Computed values

## InAlSb2 (space group P-4m2)
r2SCAN+rVV10 results
cell volume V: 127.0 Å³
number of formula units Z: 1

## Mg16Sb8N23H (space group P1)
r2SCANh results
cell volume V (48 atoms): 644.2 Å³
volume per atom: 13.42 Å³

## MgTaPt2 (space group P4/mmm, No. 123)
HSE03+SOC results
cell volume V (Z = 1): 63.21 Å³

## Sn2S3 (ditin trisulfide) (space group R-3m, No. 166)
DFT-LDA results
cell volume V (hexagonal axes, 15 atoms): 323.4 Å³

## Zn2SiAs3 (space group Imm2, No. 44)
DFT (r2SCAN) results
cell volume V (12 atoms): 258.1 Å³

## GaAlSe3 (space group Cmc21, No. 36)
r2SCAN+rVV10 results
cell volume V (20 atoms): 458.0 Å³

## wurtzite zinc telluride (space group P63mc, No. 186)
DFT (r2SCAN) results
cell volume V (Z = 2): 114.4 Å³
volume per atom: 28.59 Å³

## Ge3Sn (space group P-4m2, No. 115)
DFT-LDA results
cell volume V: 99.80 Å³
number of atoms in the cell: 4
volume per atom: 24.95 Å³

## Nb2SeS2 (space group C2221, No. 20)
r2SCAN+rVV10 results
cell volume V: 765.6 Å³
number of atoms in the cell: 40

## Li2SrGa2 (space group I4/mmm, No. 139)
RPBE results
cell volume V: 235.7 Å³
number of formula units Z: 2
volume per atom: 23.57 Å³

## beta-disilver telluride
DFT (PBEsol) results
cell volume V (12 atoms): 261.8 Å³

## SnZrO3 (space group R3m, No. 160)
PET-MAD-S 1.6+D3(BJ) (machine-learned potential) results
cell volume V (hexagonal axes, 15 atoms): 217.9 Å³

## Sr2Pd3Si (space group R-3m, No. 166)
DFT (r2SCAN) results
cell volume V (hexagonal axes): 357.5 Å³
number of atoms in the cell: 18

## La4Co2Sn5 (space group C2/m, No. 12)
DFT (r2SCAN) results
cell volume V: 590.3 Å³
number of atoms in the cell: 22

## ZnZrTe2 (space group Amm2, No. 38)
DFT (r2SCAN) results
cell volume V: 191.7 Å³
number of formula units Z: 2

## IrCuAl (space group P3m1, No. 156)
MACE-MPA-0 (machine-learned potential) results
cell volume V (Z = 1): 41.03 Å³

## MoRu4Ga3 (space group I4/mmm, No. 139)
DFT (r2SCAN) results
cell volume V (Z = 2): 220.5 Å³

## Cd2SSe (space group P3m1)
DFT (PBEsol) results
cell volume V (12 atoms): 315.2 Å³

## Ti2CrIr2CuGa2 (space group P-4m2, No. 115)
DFT (PBEsol) results
cell volume V (Z = 1): 109.5 Å³

## zinc-blende BP (space group F-43m)
PET-OMAD-S (machine-learned potential) results
cell volume V (Z = 4): 92.29 Å³

## Ge3Si2C (space group P3m1, No. 156)
PET-OMat-S (machine-learned potential) results
cell volume V (6 atoms): 111.5 Å³

## Ag6HgF8 (space group R-3, No. 148)
DFT (r2SCAN) results
cell volume V (hexagonal axes): 660.1 Å³
number of atoms in the cell: 45

## Zr2N2AtI (space group C2/c, No. 15)
rev-vdW-DF2 results
cell volume V (24 atoms): 596.5 Å³
volume per atom: 24.86 Å³

## NiAsO4 (space group I41md, No. 109)
r2SCAN+U results
cell volume V (24 atoms): 224.4 Å³

## TaCr2 (space group I41/amd, No. 141)
hybrid DFT (HSE06) results
cell volume V (Z = 4): 161.6 Å³

## K4Sn3Si9P12 (space group Pm, No. 6)
DFT (PBE) results
cell volume V: 702.4 Å³
number of formula units Z: 1
volume per atom: 25.08 Å³

## Na4MoO4(SO4) (space group F222, No. 22)
DFT (r2SCAN) results
cell volume V: 772.8 Å³
number of atoms in the cell: 56

## MgCd2O3 (space group P-3m1, No. 164)
DFT (r2SCAN) results
cell volume V: 71.25 Å³
number of atoms in the cell: 6

## Cd3S2Se (space group P-3m1, No. 164)
DFT (PBEsol) results
cell volume V (Z = 1): 123.1 Å³

## In2GaSb3 (space group Imm2, No. 44)
vdW-DF-cx results
cell volume V: 402.1 Å³
number of atoms in the cell: 12
volume per atom: 33.51 Å³

## Al6N5P (space group P31m)
DFT (r2SCAN) results
cell volume V: 140.3 Å³
number of formula units Z: 1
volume per atom: 11.69 Å³

## CaMg15Ge16AsN31 (space group P1, No. 1)
DFT (r2SCAN) results
cell volume V (64 atoms): 776.3 Å³